Calculated properties

* Gd3ZnAlS7 in P63, at 300 K: r2SCAN lattice thermal conductivity (a) 1.2 W/(m K), lattice thermal conductivity (b) 1.2 W/(m K), lattice thermal conductivity (c) 2.1 W/(m K)
* Zn-Cu compound Zn5Cu4 in No. 139: HSE06 lowest optical phonon at the zone centre (negative if imaginary) 82.34 cm⁻¹
* FeCoRh4Ga2 in P4/mmm: r2SCAN unscreened plasma energy of free electrons 4.16 eV, lowest plasmon 17.03 eV, sunlight absorbed by an opaque piece 45 %, daylight through a 10 nm film 18 %, width of hyperbolic range 0.00 eV, mean interband ε2 from 800 to 2500 nm 22
* neodymium palladium arsenide (NdPd2As2) in No. 139: r2SCAN electrons per atom (filled shells, Nd 5d) 2.1, band centre from the Fermi level (filled shells, Nd 5d) -2.87 eV, electrons per atom (filled shells, Pd 4d) 9.3, band centre from the Fermi level (filled shells, Pd 4d) -3.49 eV, electrons per atom (filled shells, As 4s) 1.6, band centre from the Fermi level (filled shells, As 4s) -12.05 eV
* tantalum platinum sulfide (Ta2Pt3S8) in No. 55, (1 1 0) surface plane, Pt-terminated, with S, S and Ta beneath, from the bulk band edges: HSE06 surface electron affinity 4.61 eV
* Ir-Cu-Zn compound IrCuZn2 in No. 59: r2SCAN field gradient Vzz (Cu) -2.50 ×10²¹ V/m², field gradient's asymmetry (Cu) 0.79, quadrupole coupling size (Cu) 13.3 MHz, highest NQR line (Cu) 7.32 MHz, field gradient Vzz (Zn) 2.42 ×10²¹ V/m², field gradient's asymmetry (Zn) 0.22
* YHSe in No. 187, hole carriers: r2SCAN + spin-orbit coupling highest power factor over relaxation time (300 K) 2.9 ×10¹⁰ W/(m K² s), highest power factor over relaxation time (600 K) 7.7 ×10¹⁰ W/(m K² s), highest power factor over relaxation time (900 K) 16 ×10¹⁰ W/(m K² s)
* CrS2 in P63/mmc: HSE06 theoretical layer band gap 1.17 eV
* sodium cobalt oxide (Na3CoO3) in No. 2: r2SCAN+U electron density of states mass 3.3 m_e, effective density of conduction states at 300 K 1.5e+20 per cm³, distance to the next conduction band of its spin 0.05 eV, hole mass 9.6 m_e, hole density of states mass 13 m_e, effective density of valence states at 300 K 1.1e+21 per cm³
* GaTi2C MAX phase: r2SCAN states at the Fermi level per eV per atom of its element (Ti 3d) 0.52, states at the Fermi level per eV per atom of its element (Ga 4s) 0.025, states at the Fermi level per eV per atom of its element (Ga 4p) 0.11, states at the Fermi level per eV per atom of its element (C 2p) 0.023
* Mn2P5O15 in No. 13: r2SCAN+U field gradient Vzz (Mn) 1.55 ×10²¹ V/m², field gradient's asymmetry (Mn) 0.91, quadrupole coupling size (Mn) 12.4 MHz, highest NQR line (Mn) 3.32 MHz
* TiSr2O3F2 in No. 129, aluminum substituting for titanium, Δμ at the growth limit of lowest defect ΔHf: r2SCAN with HSE06 band edges (remark: further charges may be stable) formation energy with Fermi level at valence band top (charge -1) 2.07 eV
* Rh5Sc2GeSi2 in No. 127: r2SCAN states at the Fermi level 0.42 per eV per atom
* lanthanum palladium chromium oxide (LaPdCrO6) in No. 163: r2SCAN hole mass (in the ab plane) 11 m_e, hole mass (along c) 2.8 m_e
* SrSiN2 in P21/c, S on N's site, site 4e at 0.29 0.09 0.92: r2SCAN with HSE06 band edges (remark: further charges may be stable) emission width at 300 K (hole capture at charge 0) 0.80 eV
* amorphous 78.8ZnO-15.2In2O3-6.1Ga2O3 (mol%): r2SCAN+rVV10 (remark: a learned potential made the glass) harmonic heat capacity (100 K) 0.211 J/(g K), harmonic heat capacity (150 K) 0.299 J/(g K), harmonic heat capacity (200 K) 0.366 J/(g K), harmonic heat capacity (250 K) 0.413 J/(g K), harmonic heat capacity (300 K) 0.447 J/(g K), harmonic heat capacity (400 K) 0.489 J/(g K)
* RuCs2Br5Cl in No. 107, 99Ru Mössbauer spectroscopy: r2SCAN+rVV10 isomer shift against Ru metal (Ru) -0.46 mm/s, quadrupole coupling (Ru) 1.52 mm/s, field gradient Vzz (Ru) 19.6 ×10²¹ V/m², field gradient's asymmetry (Ru) 0.00
* cesium lead indium bromide (CsPbInBr4) in No. 107: r2SCAN+rVV10 volume 41.7 Å³/atom
* zirconium niobium aluminum carbide (ZrNb3Al2C2) in No. 156: r2SCAN energy of formation -0.63 eV/atom
* AgTaI6 in C2/m: PBE0 (remark: doubtful) theoretical smallest direct gap 1.579 eV
* manganese cobalt germanide (Mn2CoGe) in No. 123: r2SCAN shear modulus 64.5 GPa, Young's modulus 167 GPa, Poisson ratio 0.29, density 7.52 g/cm³, hydrostatic bulk modulus 132 GPa, universal anisotropy index 2.8
* Sr-Mg-Zn-Sn compound SrMgZnSn2 in No. 119, 119Sn Mössbauer spectroscopy: r2SCAN isomer shift against CaSnO3 or SnO2 (Sn) 1.90 mm/s, quadrupole splitting (Sn) 1.54 mm/s, field gradient Vzz (Sn) -17.0 ×10²¹ V/m², field gradient's asymmetry (Sn) 0.77
* strontium tetrachloroaluminate in No. 13: r2SCAN+rVV10 energy above hull 0.0 meV/atom, cohesive energy 3.97 eV/atom, density 2.36 g/cm³
* Ca3Zn2Ga in P4/mmm, +0.5% biaxial strain in the (100) plane: PET-OMAD-S (machine-learned potential) lowest optical phonon at the zone centre (negative if imaginary) 83.24 cm⁻¹